{"formula": "PdGeSeS2", "sg": "C2/m", "case": "holes", "xc": "r2SCAN+SOC", "remark": "The undoped crystal's own electrons and holes change the coefficient by 10 μV/K or more up to 10¹⁸ per cm³ at 900 K, and the second set's often at heavier doping and lower temperature too. Those values hang on the gap, and on giving electrons and holes the same relaxation time. r2SCAN usually makes a gap too narrow", "peak τ-scaled power factor σS²/τ at 300 K under the constraint abs(S) ≥ 100 μV K⁻¹ [×10¹⁰ W/(m K² s)]": 4.9}
{"formula": "cubic Ca3AsN", "case": "n-type conduction", "xc": "HSE06+SOC", "maximum power factor per unit relaxation time (PF/τ) at 300 K [×10¹⁰ W/(m K² s)]": 5.4, "maximum power factor per unit relaxation time (PF/τ) at 600 K [×10¹⁰ W/(m K² s)]": 15, "maximum power factor per unit relaxation time (PF/τ) at 900 K [×10¹⁰ W/(m K² s)]": 28}
{"formula": "Sb2OTe2", "sg": "C2/m", "case": "n-type conduction", "xc": "HSE06+SOC", "maximum power factor per unit relaxation time (PF/τ) at 300 K [×10¹⁰ W/(m K² s)]": 16, "maximum power factor per unit relaxation time (PF/τ) at 600 K [×10¹⁰ W/(m K² s)]": 30, "maximum power factor per unit relaxation time (PF/τ) at 900 K [×10¹⁰ W/(m K² s)]": 40}
{"formula": "ThAl4C4", "sg": "I4/m", "case": "n-type conduction", "xc": "HSE06+SOC", "maximum power factor per unit relaxation time (PF/τ) at 300 K [×10¹⁰ W/(m K² s)]": 12, "maximum power factor per unit relaxation time (PF/τ) at 600 K [×10¹⁰ W/(m K² s)]": 24, "maximum power factor per unit relaxation time (PF/τ) at 900 K [×10¹⁰ W/(m K² s)]": 35}
{"formula": "Sr2SnF8", "sg": "C2/m", "case": "mobile holes (h⁺)", "xc": "r2SCAN+SOC", "maximum power factor per unit relaxation time (PF/τ) at 300 K [×10¹⁰ W/(m K² s)]": 15, "maximum power factor per unit relaxation time (PF/τ) at 600 K [×10¹⁰ W/(m K² s)]": 17, "maximum power factor per unit relaxation time (PF/τ) at 900 K [×10¹⁰ W/(m K² s)]": 18}
{"formula": "LaGeS3", "sg": "P2_1/c", "case": "mobile holes (h⁺)", "xc": "r2SCAN+SOC", "maximum power factor per unit relaxation time (PF/τ) at 300 K [×10¹⁰ W/(m K² s)]": 4.2, "maximum power factor per unit relaxation time (PF/τ) at 600 K [×10¹⁰ W/(m K² s)]": 9.3, "maximum power factor per unit relaxation time (PF/τ) at 900 K [×10¹⁰ W/(m K² s)]": 12}
{"formula": "CaAg2S2", "sg": "P-3m1", "case": "mobile holes (h⁺)", "xc": "r2SCAN+SOC", "maximum power factor per unit relaxation time (PF/τ) at 300 K [×10¹⁰ W/(m K² s)]": 17, "maximum power factor per unit relaxation time (PF/τ) at 600 K [×10¹⁰ W/(m K² s)]": 44, "maximum power factor per unit relaxation time (PF/τ) at 900 K [×10¹⁰ W/(m K² s)]": 70}
{"formula": "Sr2CaBi2", "sg": "P-3m1", "case": "n-type conduction", "xc": "HSE06+SOC", "peak τ-scaled power factor σS²/τ at 300 K under the constraint abs(S) ≥ 100 μV K⁻¹ [×10¹⁰ W/(m K² s)]": 1.1, "peak τ-scaled power factor σS²/τ at 600 K under the constraint abs(S) ≥ 100 μV K⁻¹ [×10¹⁰ W/(m K² s)]": 4.2}
{"formula": "ZrI2", "sg": "Pmn21", "case": "electrons", "xc": "HSE06+SOC", "maximum power factor per unit relaxation time (PF/τ) at 300 K [×10¹⁰ W/(m K² s)]": 26, "maximum power factor per unit relaxation time (PF/τ) at 600 K [×10¹⁰ W/(m K² s)]": 45, "maximum power factor per unit relaxation time (PF/τ) at 900 K [×10¹⁰ W/(m K² s)]": 52}
{"formula": "Sb2Te2Se", "sg": "R3m", "case": "holes", "xc": "r2SCAN+SOC", "remark": "The undoped crystal's own electrons and holes change the coefficient by 10 μV/K or more up to 10¹⁸ per cm³ at 300 K, up to 10¹⁹ at 600 K and up to 10²⁰ at 900 K, and the second set's often at heavier doping and lower temperature too. Those values hang on the gap, and on giving electrons and holes the same relaxation time. r2SCAN usually makes a gap too narrow. HSE06 gives these bands a gap of 0.28 eV", "maximum power factor per unit relaxation time (PF/τ) at 300 K [×10¹⁰ W/(m K² s)]": 18, "maximum power factor per unit relaxation time (PF/τ) at 600 K [×10¹⁰ W/(m K² s)]": 41, "maximum power factor per unit relaxation time (PF/τ) at 900 K [×10¹⁰ W/(m K² s)]": 65}
{"formula": "MgSnF4", "sg": "P-1", "case": "n-type conduction", "xc": "r2SCAN+SOC", "maximum power factor per unit relaxation time (PF/τ) at 300 K [×10¹⁰ W/(m K² s)]": 25, "maximum power factor per unit relaxation time (PF/τ) at 600 K [×10¹⁰ W/(m K² s)]": 48, "maximum power factor per unit relaxation time (PF/τ) at 900 K [×10¹⁰ W/(m K² s)]": 59}
{"formula": "Cs2Au2SnS4", "sg": "Fddd", "case": "mobile holes (h⁺)", "xc": "r2SCAN+SOC", "maximum power factor per unit relaxation time (PF/τ) at 300 K [×10¹⁰ W/(m K² s)]": 11, "maximum power factor per unit relaxation time (PF/τ) at 600 K [×10¹⁰ W/(m K² s)]": 15, "maximum power factor per unit relaxation time (PF/τ) at 900 K [×10¹⁰ W/(m K² s)]": 16}